DFT results

Calculations on Rb$_{3}$SbSe$_{4}$ in I-43m, no. 217 with r2SCAN+rVV10 yield a ΔH$_{f}$ of -1.02 eV atom⁻¹.

With r2SCAN+U, we obtain for PuCm$_{6}$O$_{12}$ in R-3, no. 148 a ΔH$_{f}$ of -3.49 eV atom⁻¹.

With r2SCAN+rVV10, we obtain for CuAl2VN4 in I-42m a ΔH$_{f}$ of -1.06 eV atom⁻¹.

Calculations on Cr$_{2}$GeSeO$_{8}$ in Cmmm, no. 65 with r2SCAN+U yield a ΔH$_{f}$ of -1.66 eV atom⁻¹.

Calculations on Pt$_{2}$Ni$_{2}$Ti in P2/m, no. 10 (superlattice with 1/1 periodicity) with DFT-r2SCAN yield a ΔH$_{f}$ of -0.25 eV atom⁻¹.

With r2SCAN+rVV10+SOC, we obtain for SnHf$_{2}$ in I4/mcm, no. 140 a ΔH$_{f}$ of -0.37 eV atom⁻¹.

Calculations on Ti3Rh3Ni2B in P-62m with DFT-r2SCAN yield a ΔH$_{f}$ of -0.76 eV atom⁻¹.

With r2SCAN+U+rVV10, we obtain for CoMg$_{2}$Cl$_{6}$ in P-31m, no. 162 a ΔH$_{f}$ of -1.79 eV atom⁻¹.

Calculations on PdLaMgSi$_{2}$ in I-4m2, no. 119 with r2SCAN+rVV10 yield a ΔH$_{f}$ of -0.80 eV atom⁻¹.

Calculations on CsCl-type caesium bromide with optB88-vdW yield a ΔH$_{f}$ of -1.93 eV atom⁻¹. Experiment gives it a formation enthalpy of -405.8 kJ/mol (298 K).

With r2SCAN+rVV10, we obtain for HfAs2S2 in R-3m a ΔH$_{f}$ of -1.08 eV atom⁻¹.

Calculations on Sr$_{2}$SiGeN$_{4}$ in I-4, no. 82 with DFT-PBEsol yield a ΔH$_{f}$ of -0.96 eV atom⁻¹.

Calculations on RhSn2 in I4/mcm with DFT (LDA) yield a ΔH$_{f}$ of -0.44 eV atom⁻¹.

With DFT-r2SCAN, we obtain for Bi$_{2}$OsNbHf$_{4}$ in I4/mcm, no. 140 a ΔH$_{f}$ of -0.30 eV atom⁻¹.

Calculations on Fe$_{4}$HfY in F-43m, no. 216 with DFT-r2SCAN yield a ΔH$_{f}$ of -0.08 eV atom⁻¹.

Calculations on PtPdLaCa in F-43m, no. 216 with DFT-r2SCAN yield a ΔH$_{f}$ of -0.93 eV atom⁻¹.

Calculations on NpAlBaO$_{6}$ in P312, no. 149 with DFT-r2SCAN yield a ΔH$_{f}$ of -2.97 eV atom⁻¹.

Calculations on BiZn$_{2}$Au in Cm, no. 8 with r2SCAN+rVV10 yield a ΔH$_{f}$ of -0.13 eV atom⁻¹.

Calculations on AlZn$_{6}$Mn$_{2}$ in Fmmm, no. 69 with DFT-r2SCAN yield a ΔH$_{f}$ of -0.09 eV atom⁻¹.

Calculations on calcium ferrite-type CaAl$_{2}$O$_{4}$ with DFT-r2SCAN yield a ΔH$_{f}$ of -3.31 eV atom⁻¹. When CaAl2O4 (orthorhombic) is measured, the formation enthalpy is -2326 kJ/mol.

With DFT (LDA), we obtain for NpNi2Ge2 in I4/mmm (remark: doubtful: it includes the strain energy of another functional's geometry) a ΔH$_{f}$ of -0.25 eV atom⁻¹.

Calculations on Ir$_{5}$Ta in C2/m, no. 12 with DFT-r2SCAN yield a ΔH$_{f}$ of -0.39 eV atom⁻¹.

With DFT-HSE06, we obtain for SnTi$_{3}$O in Pm-3m, no. 221 (remark: doubtful: it includes the strain energy of another functional's geometry) a ΔH$_{f}$ of -1.23 eV atom⁻¹.

Calculations on YbCmO$_{4}$ in R-3m, no. 166 with DFT-r2SCAN yield a ΔH$_{f}$ of -2.90 eV atom⁻¹.